DFT-PBEsol run on ZnIn₂ (space group Fm3̄m), keeping the AuIn₂ lattice finished: electrical resistivity at 300 K = 8.6 micro-ohm cm